First-principles data

Crystal	Symmetry	Method	Remark	Result
TaAgPtPd	I-4m2	SevenNet-0 (machine-learned potential)	-	unit cell volume (Z = 2) 129.3 Å³; volume per atom 16.16 Å³
ordered In0.5Ga0.5Te	R3m, rhombohedral	PBE+D3(BJ)	-	unit cell volume (hexagonal axes, 12 atoms) 387.4 Å³; volume per atom 32.28 Å³
Mg4SSe2Te	C2, monoclinic	DFT-PBEsol	-	unit cell volume (16 atoms) 428.5 Å³
LiMnNpO6 (lithium manganese neptunium oxide)	P42nm, tetragonal	DFT-r2SCAN	-	unit cell volume 196.4 Å³; number of atoms in the cell 18
FrCuPuTe3 (francium copper plutonium telluride)	Cmcm, orthorhombic	r2SCAN+rVV10	-	unit cell volume 852.0 Å³; number of atoms in the cell 24
KNaGe2H6	Pm	PET-MAD-S 1.6 (machine-learned potential)	doubtful: it relaxed to a cell whose proportions differ from the given one's by over 8%	unit cell volume (10 atoms) 166.1 Å³; volume per atom 16.61 Å³
B3 ZnO	-	rigid-ion Morse (force field)	-	unit cell volume (8 atoms) 93.24 Å³; volume per atom 11.66 Å³
Rb2CrCl4 (rubidium chromium chloride)	I4/mmm, tetragonal	PET-OMat-S (machine-learned potential)	-	unit cell volume 415.8 Å³; number of atoms in the cell 14; volume per atom 29.70 Å³